| Formula | Symmetry | System | Theory | Remark | Result | measured |
|---|---|---|---|---|---|---|
| Cu2HgS4Sn | #121 | - | r²SCAN | - | volume 21.3 Å³/atom | - |
| P-3m1 CaMg2Sb2(0001) covered by Cmcm YGe(001) | - | - | r2SCAN+rVV10 with HSE06 band edges | this method failed a lab check: a barrier's change between two metals on one substrate | electron barrier 0.846 eV; hole barrier 0.328 eV | - |
| PbGdCuSe3 | Cmcm | - | r2SCAN+rVV10 | - | net moment 0.00 μB/atom | - |
| In2Pd2Y3 | #65 | - | r²SCAN | - | volume 23.8 Å³/atom | - |
| Cu2HfNbSn4 | #99 | - | r²SCAN | - | field gradient Vzz (Hf) -6.21 ×10²¹ V/m²; field gradient's asymmetry (Hf) 0.00; quadrupole coupling size (Hf) 506 MHz; highest NQR line (Hf) 108 MHz; field gradient Vzz (Nb) -5.40 ×10²¹ V/m²; field gradient's asymmetry (Nb) 0.00 | - |
| Al2BaGa6Sr | #31 | 2 + 2 superlattice | PBEsol | - | density of states within about 0.4 eV of the Fermi level 0.278 states/eV per atom | - |
| Mg8Sc2Y | #12 | - | r²SCAN | - | permittivity at 633 nm (ε1) -10; permittivity at 633 nm (ε2) 18 | - |
| AgAlNi2O4 | #121 | - | LDA+U | - | volume 11.0 Å³/atom | - |
| In3Sr4 | #148 | - | r2SCAN with the coupling to phonons | - | Sommerfeld coefficient γ in r2SCAN, with any correction for spin-orbit coupling 16.08 mJ/(mol K²) | - |
| BaF7MnV | #15 | - | r2SCAN+U | - | electrons per atom (filled shells, F 2p) 5.7; band centre from the valence band top (filled shells, F 2p) -4.48 eV | - |
| Al3O8Pb2Sm | #224 | - | r²SCAN | - | electron Frohlich coupling 3.46; electron polaron binding 159 meV; electron polaron mass 1.7 m_e; hole Frohlich coupling 6.39; mean longitudinal polar phonon 44 meV | - |
| Pd6VZr | #123 | - | r²SCAN | - | plasma frequency 3.44 eV; rms Fermi velocity 5.03 ×10⁵ m/s; resistivity times mean free path 23.8 ×10⁻¹⁶ Ω m²; lowest plasma frequency 3.18 eV; highest plasma frequency 3.56 eV; resistivity times mean free path along best axis 22.4 ×10⁻¹⁶ Ω m² | - |
| beta-As2Te3 | R-3m | sheet, 2 layers | MVS | - | calculated band gap 0.73 eV | bulk As2Te3 (amorphous): optical gap = 0.83 eV (298 K, Tauc gap) |
| FeO6PbSrTa | #216 | - | r²SCAN | not the ground state | density 8.208 g/cm³; mean distance to the nearest neighbour 2.151 Å; lattice constant a 7.979 Å; mean distance from the Ta site to its 6 nearest neighbours 1.979 Å | - |
| CoMn4Ru | #65 | - | r²SCAN | - | reflectance (450 nm) 60 %; reflectance (550 nm) 58 %; reflectance (633 nm) 60 %; reflectance (650 nm) 60 % | - |
| Zn2GeS4 | I-42m | holes | HSE06 + SOC | - | Seebeck coefficient at 300 K (doping 1e+18 per cm³) 629 μV/K; Seebeck coefficient at 300 K (doping 1e+19 per cm³) 432 μV/K; Seebeck coefficient at 300 K (doping 1e+20 per cm³) 250 μV/K; Seebeck coefficient at 300 K (doping 1e+21 per cm³) 110 μV/K | - |
| Ba3BiN2 | #63 | - | HSE06 | - | sizes of the largest moments within atomic spheres (N) 0.20 μB | - |
| MgZn3S4 | P-43m | holes | r2SCAN + SOC | - | highest power factor over relaxation time (300 K) 19 ×10¹⁰ W/(m K² s); highest power factor over relaxation time (600 K) 53 ×10¹⁰ W/(m K² s); highest power factor over relaxation time (900 K) 90 ×10¹⁰ W/(m K² s) | - |
| Ba4Br10Sr | #87 | - | r2SCAN+rVV10 | - | distance to the next valence band 0.01 eV | - |
| Ca2LaNbO6 | #7 | - | r2SCAN shifted to the HSE06 gap | - | refractive index at 589 nm (at 16° from c) 2.04; refractive index at 589 nm (along b) 2.08; refractive index at 589 nm (at 18° from a) 2.08 | - |
| rhombohedral BN | - | - | r2SCAN+rVV10 and r2SCAN | - | electron Frohlich coupling 0.459; electron polaron binding 82 meV; electron polaron mass 0.56 m_e; hole Frohlich coupling 0.640; hole polaron binding 110 meV; hole polaron mass 1.1 m_e | - |
| Fm-3m Xe(111)/P63/mmc MoSe2(0001) | - | - | r2SCAN+rVV10 | - | work of separation 0.165 J/m²; shortest distance across 3.95 Å; interface dipole -0.0986 eV | - |
| Zr2Cu3Al | P63/mmc | - | r²SCAN | - | net moment 0.39 μB/atom | - |
| 4H-Ge | - | - | r2SCAN + SOC | The undoped crystal's own electrons and holes change the coefficient by 10 μV/K or more up to 10¹⁸ per cm³ at 300 K, up to 10¹⁹ at 600 K and up to 10²⁰ at 900 K, and the second set's often at heavier doping and lower temperature too. Those values, of which some even have their sign reversed, hang on the gap, and on giving electrons and holes the same relaxation time. r2SCAN usually makes a gap too narrow | undoped Seebeck coefficient (300 K) -190 μV/K; undoped Seebeck coefficient (600 K) -180 μV/K; undoped Seebeck coefficient (900 K) -181 μV/K | - |